{"formula": "Ag2ZnSiTe4", "sg": "I-4", "case": "P on Si's site", "xc": "HSE06", "ε(+/0) − E_v [eV]": 0.71, "donor ionization energy (+/0) [eV]": 0.85, "acceptor ionization energy (0/−) [eV]": 1.12, "E_c − ε(0/−) [eV]": 0.44}
{"formula": "4H-SiC", "sg": "P63mc", "case": "F on C's site next to a vacancy of Si", "xc": "r2SCAN", "remark": "v_Si can rearrange into a lower defect", "association energy for (F_C–V_Si)^{2+} formed from F_C^{2+} + V_Si^{0} (positive if bound) [eV]": 3.92, "association energy for (F_C–V_Si)^{+} formed from F_C^{+} + V_Si^{0} (positive if bound) [eV]": 4.26, "association energy for (F_C–V_Si)^{0} formed from F_C^{+} + V_Si^{-} (positive if bound) [eV]": 3.83, "association energy for (F_C–V_Si)^{-} formed from F_C^{+} + V_Si^{2-} (positive if bound) [eV]": 4.16, "association energy for (F_C–V_Si)^{2-} formed from F_C^{+} + V_Si^{3-} (positive if bound) [eV]": 4.27, "association energy for (F_C–V_Si)^{3-} formed from F_C^{0} + V_Si^{3-} (positive if bound) [eV]": 4.18}
{"formula": "Ti2NiIr2AgAl2", "sg": "P-4m2", "xc": "r2SCAN", "worst-axis resistivity scaling figure of merit ρ_0 × λ [×10⁻¹⁶ Ω m²]": 23.7}
{"formula": "ST12 germanium", "case": "valence-band holes", "xc": "r2SCAN with spin–orbit coupling", "remark": "The undoped crystal's own electrons and holes change the coefficient by 10 μV/K or more up to 10¹⁸ per cm³ at 600 K and up to 10¹⁹ at 900 K, and the second set's often at heavier doping and lower temperature too. Those values hang on the gap, and on giving electrons and holes the same relaxation time. r2SCAN usually makes a gap too narrow. HSE06 gives these bands a gap of 0.93 eV", "maximum power factor divided by relaxation time at room temperature with a Seebeck coefficient magnitude of at least 100 μV/K [×10¹⁰ W/(m K² s)]": 21}
{"formula": "CeMgInBr6", "sg": "P-31c", "xc": "r2SCAN+U", "energy above the convex hull [meV atom⁻¹]": 42, "calculated density [g/cc]": 3.89}
{"formula": "TlAc2US6", "sg": "R3", "xc": "r2SCAN+rVV10", "separation of the two highest valence bands in the VBM spin channel [eV]": 0.16}
{"formula": "WMoTeSeS2", "sg": "P3m1", "case": "at 600 K", "xc": "r2SCAN+rVV10", "50% quantile of the κ_L-weighted phonon frequency distribution [cm^-1]": 88, "90% quantile of the κ_L-weighted phonon frequency distribution [cm^-1]": 141}
{"formula": "Y3CuSnS7", "sg": "P63", "xc": "r2SCAN", "electron eff. mass (ab plane) [m₀]": 1.6, "electron effective mass along c [m₀]": 0.39}